Simulation summary

monoclinic FePt3Ni8 (P2/m) by EAM (force field) -> volume per atom 11.5 A^3/atom
orthorhombic Pb3CdTe2S2 (Pmmm) by SevenNet-l3i5 (machine-learned potential) -> volume per atom 30.0 A^3/atom
orthorhombic Li2Ge2O5 (lithium digermanate) (Imm2) by r2SCAN meta-GGA -> volume per atom 11.7 A^3/atom
orthorhombic YThOsGa (Amm2) by r2SCAN meta-GGA -> volume per atom 23.4 A^3/atom
SrMgNiGa (R3m) by r2SCAN meta-GGA -> volume per atom 23.3 A^3/atom
rhombohedral MgCdO2 (R-3m) by r2SCAN meta-GGA -> volume per atom 11.2 A^3/atom
rhombohedral NbMoCN (R3m) by TM -> volume per atom 10.7 A^3/atom
orthorhombic YbBi2S4 (Pnma) by r2SCAN meta-GGA -> volume per atom 23.9 A^3/atom